P<sub>2</sub>Se<sub>2</sub>O<sub>9</sub> (Cc, No. 9) was studied in DFT-r2SCAN, where its max. e31,f (clamped film) equals 1.59 C/m2 and its largest piezoelectric energy harvesting (PEH) figure of merit equals 11.2 GPa.